With r²SCAN with spin-orbit coupling in second variation, we obtain for FeCr3Te6 in P-31c an orbital moment of the most magnetic atom in r2SCAN of 0.084 μB. With r²SCAN with spin-orbit coupling in second variation, we obtain for Ta2FeB2 in P4/mbm an orbital moment of the most magnetic atom in r2SCAN of 0.095 μB.